Simulation summary

With r²SCAN, we obtain for Mn at infinite dilution in Ti₂Rh₅Al (Pbam, #55) an enthalpy of dissolution per Mn atom of -0.40 eV, an E_sol(Mn) at the solubility limit of 0.30 eV and a relaxation volume of the Mn solute of 1.1 Å3.